Task: estimate the LDA (VWN) result for FeCo (No. 166).
Answer: magnetic moment 3.16 μB/formula unit

Q: What does HSEsol give for Be2PtS3 (P42/mmc)?
A: The net moment per formula unit is 0.00 μB.

Task: estimate the r2SCAN meta-GGA result for ScTi2V (No. 123).
Answer: total moment μ_tot 0.1 μB per formula unit

Q: What does r2SCAN+U+rVV10 give for PbMn5Cl12 (C2/m)?
A: The net moment is 5.00 μB/formula unit.

Task: estimate the r2SCAN+U result for ilmenite-type manganese metastannate (No. 148).
Answer: net magnetic moment 0.00 μB per formula unit

Task: estimate the r2SCANh result for defect chalcopyrite cadmium gallium telluride.
Answer: magnetic moment 0.00 μB per formula unit

Task: estimate the WC result for VHf2NbO8 (No. 35) (remark: another spin order may be lower).
Answer: magnetic moment per formula unit 2.00 μB

Task: estimate the DFT (PBE) result for lithia (Li2O) (No. 186).
Answer: total magnetic moment per formula unit 0.00 μB

Task: estimate the r2SCAN meta-GGA result for Li2Ag5Cd5 (No. 12).
Answer: total magnetic moment per formula unit 0.00 μB

Task: estimate the r2SCAN meta-GGA result for Na2GaBO4 (I-4).
Answer: total magnetic moment 0.00 μB/formula unit

Q: What does r2SCAN meta-GGA give for titanium disilicide (TiSi2) (No. 225) (remark: another spin order may be lower)?
A: The total moment μ_tot is 0.72 μB per formula unit.

Q: What does DFT (PBEsol) give for Mn4Ga3Al (No. 47) (remark: another spin order may be lower)?
A: The magnetic moment per formula unit is 9.54 μB.

Q: What does r2SCAN meta-GGA give for Sr15PdSn8O32 (No. 6)?
A: The magnetic moment is 0.00 μB/formula unit.

Q: What does DFT (PBE) give for La2Pt9B6 (R-3m)?
A: The total spin moment is 0.00 μB/formula unit.

Task: estimate the r2SCAN meta-GGA result for Ni2ZnAl (No. 225).
Answer: magnetic moment per formula unit 0.00 μB

Q: What does r2SCAN meta-GGA give for MnRh3IrGa3 (No. 227)?
A: The magnetic moment is 4.6 μB per formula unit.

Task: estimate the r2SCAN meta-GGA result for BaAg2SiO4 (I222).
Answer: net moment 0.00 μB/formula unit

Q: What does r2SCAN+rVV10 give for CuScMoCl7 (No. 2)?
A: The total magnetization per formula unit is 0.00 Bohr magnetons.

Q: What does r2SCAN+U+rVV10 give for HgMnWBr7 (No. 5)?
A: The magnetic moment per formula unit is 0.00 μB.

Task: estimate the HSE06 hybrid DFT result for BaSiH2 (No. 11).
Answer: magnetic moment 0.00 μB per formula unit

Q: What does r2SCAN+U give for Fe2O(PO4) (No. 15)?
A: The total spin moment per formula unit is 0.00 μB.

Q: What does r2SCAN meta-GGA give for Cr2V4Se9 (No. 15)?
A: The net moment per formula unit is 14.00 μB.

Q: What does r2SCAN meta-GGA give for Li2Tb2Ni15 (No. 166) (remark: 4f moments left out)?
A: The net magnetic moment is 6.47 μB per formula unit.

Q: What does r2SCAN+rVV10 give for BaOs2O8 (No. 12)?
A: The magnetic moment is 0.00 μB per formula unit.

Task: estimate the HSEsol result for Zr4TaN7 (No. 5).
Answer: total magnetic moment 0.00 μB/formula unit

Q: What does r2SCAN meta-GGA give for ε-gallium(II) telluride (No. 187)?
A: The total spin moment is 0.00 μB/formula unit.

Task: estimate the HSE06+D3 result for HgCd2Te3 (No. 44).
Answer: magnetic moment 0.00 μB/formula unit

Task: estimate the r2SCAN+rVV10 result for Sc3MgPtP5 (No. 160).
Answer: magnetic moment per formula unit 0.00 μB

Task: estimate the r2SCAN+rVV10 result for Sr4SbAsN (No. 63).
Answer: magnetic moment 0.44 μB per formula unit

Task: estimate the r2SCAN meta-GGA result for Sc4Fe2AlSi3 (No. 8).
Answer: net magnetic moment 0.00 μB per formula unit

Task: estimate the WC result for Ce2NAs (No. 156) (remark: another spin order may be lower).
Answer: total moment μ_tot 2.01 μB per formula unit

Q: What does DFT-LDA give for AgAuNi10 (No. 12) (remark: another spin order may be lower)?
A: The magnetic moment is 5.23 μB per formula unit.